We ran DFT (r2SCAN) on a random solid solution of NixPd1−xSi (x = 0.5) (Pnma) and found that its formation energy per atom is -0.46 eV/atom.